{"formula": "Cu2HgSiTe2Se2", "sg": "No. 42", "case": "calculated at 300 K", "xc": "r²SCAN+rVV10", "κph [W m-1 K-1]": 1.1, "phonon thermal conductivity of the isotopically pure crystal [W m-1 K-1]": 1.1, "lattice thermal conductivity at a grain size of 100 nm [W m-1 K-1]": 0.77, "lattice contribution to the thermal diffusivity [mm²/s]": 0.68, "CV [MJ/(m³ K)]": 1.58, "heat-capacity-weighted anharmonic phonon linewidth as a percentage of frequency": 4.3}
{"formula": "Sb3SeBr4Cl3", "sg": "No. 156", "xc": "r²SCAN+rVV10", "average QTAIM charge of Sb [e]": 1.41, "average QTAIM charge of Se [e]": -0.59, "average QTAIM charge of Br [e]": -0.48, "average QTAIM charge of Cl [e]": -0.57}
{"formula": "Sr4Sn4O11", "sg": "No. 1", "xc": "r2SCAN meta-GGA", "remark": "signs depend on the cell's orientation", "r12^el [pm/V]": 5.26, "r21^el [pm/V]": -8.45, "r22^el [pm/V]": -4.37, "r11^el [pm/V]": 1.40, "r62^el [pm/V]": -8.53, "r61^el [pm/V]": 5.28}
{"formula": "Mg5AuIn4", "sg": "No. 123", "xc": "r2SCAN meta-GGA", "Re εr at 633 nm wavelength": -29, "Im(ε) at 633 nm": 16}
{"formula": "Pnma SrZrO3(001) on Fm-3m RbBr(110)", "xc": "r²SCAN+rVV10", "work per unit area to separate the interface into two free surfaces [J/m2]": 0.618, "shortest distance across the interface [Å]": 2.65, "potential step due to the interface dipole [eV]": 1.80}
{"formula": "Li3NdBi2", "sg": "No. 164", "xc": "r2SCAN meta-GGA", "free-carrier plasma frequency [eV]": 0.54, "rms electron group velocity at EF [×10⁵ m/s]": 3.15, "ρ0 × λ [×10⁻¹⁶ Ω m²]": 574, "plasma frequency along the direction where it is lowest [eV]": 0.43, "max. plasma freq. [eV]": 0.71, "product of resistivity and electron mean free path along the most favourable axis [×10⁻¹⁶ Ω m²]": 396}
{"formula": "ScZr2NbC4", "sg": "No. 10", "xc": "r2SCAN meta-GGA", "formation energy per atom [eV atom⁻¹]": -0.85}
{"formula": "strontium zirconate (SrZrO3)", "sg": "No. 62", "case": "(010) slab, terminated by O over Zr, from the bulk band edges", "xc": "r2SCAN meta-GGA", "surface electron affinity [eV]": 1.68}
{"formula": "ScVTa2O8", "sg": "No. 3", "case": "+3% biaxial strain parallel to (001)", "xc": "DFT-LDA", "net magnetization [μ_B/atom]": 0.17}
{"formula": "Cs4AmF10", "sg": "No. 12", "xc": "r2SCAN meta-GGA", "m(Am) [μ_B]": 3.82}
{"formula": "h-TiAl2", "xc": "vdW-DF3-opt1", "remark": "doubtful: it includes the strain energy of another functional's geometry", "formation energy per atom [eV atom⁻¹]": -0.45}
{"formula": "Ba2NbVS6", "sg": "No. 12", "xc": "r2SCAN meta-GGA", "net magnetization [μ_B/atom]": 0.00}
{"formula": "a-Si0.79C0.21 (mass density 2.390 g cm⁻³)", "xc": "r²SCAN+rVV10", "remark": "a learned potential made the glass", "Young modulus [GPa]": 140.763, "mean nearest-neighbour bond distance [Å]": 2.195, "per-atom formation energy [eV atom⁻¹]": 0.259, "p [GPa]": -4.103}
{"formula": "HfZr2C3", "sg": "No. 12", "case": "(131) slab, terminated by HfZr2C3 over HfZr2C3", "xc": "r2SCAN meta-GGA", "vacuum work function [eV]": 4.08}
{"formula": "C4H16Cl6N2Pt", "sg": "No. 71", "case": "uniaxially strained by -2.4% along [100]", "xc": "G0W0+BSE", "energy of the first bright exciton [eV]": 4.097}
{"formula": "BiMgNi2O6", "sg": "No. 146", "xc": "r²SCAN+U", "net magnetization [T]": 0.33, "degree of spin polarisation at the Fermi energy [%]": 100}
{"formula": "CuCoCrO4", "sg": "P4122", "xc": "r²SCAN+U", "formation energy per atom [eV atom⁻¹]": -1.51}
{"formula": "Lu(CH3ON)2(HCO2)3", "sg": "C2", "xc": "r2SCAN meta-GGA", "r2SCAN band gap before spin-orbit correction [eV]": 5.06}
{"formula": "Rb2NaRhF6", "sg": "No. 225", "xc": "r2SCAN meta-GGA", "electron effective mass [m_0]": 2.60}
{"formula": "NaAl26B54", "sg": "No. 191", "xc": "r2SCAN meta-GGA", "net magnetization [μ_B/atom]": 0.00}
{"formula": "SrAu4As2", "sg": "No. 136", "xc": "r2SCAN meta-GGA", "volume-specific absorption cross-section σ_abs/V of a small sphere in H₂O (400–700 nm) [μm²/μm³]": 15, "volume-specific absorption cross-section σ_abs/V of a small sphere in H₂O (700–1350 nm) [μm²/μm³]": 5.5}
{"formula": "MnSb", "sg": "Pmma", "xc": "r2SCAN meta-GGA", "d ln M/d ln V": 0.56, "K [GPa]": 43.6}
{"formula": "C8H10Cl2MnN4O2", "sg": "C2/c", "xc": "r²SCAN+rVV10", "stiffness coefficient c11 [GPa]": 20.3, "stiffness coefficient c12 [GPa]": 15.0, "stiffness coefficient c13 [GPa]": 14.3, "stiffness coefficient c22 [GPa]": 25.5, "stiffness coefficient c23 [GPa]": 12.7, "stiffness coefficient c33 [GPa]": 27.5}
{"formula": "SrCaSnCl6", "sg": "No. 102", "xc": "r²SCAN+rVV10", "average volume of strontium atoms by Bader partitioning [Å3]": 19.0, "average volume of calcium atoms by Bader partitioning [Å3]": 13.3, "average volume of tin atoms by Bader partitioning [Å3]": 22.6, "average volume of chlorine atoms by Bader partitioning [Å3]": 36.5}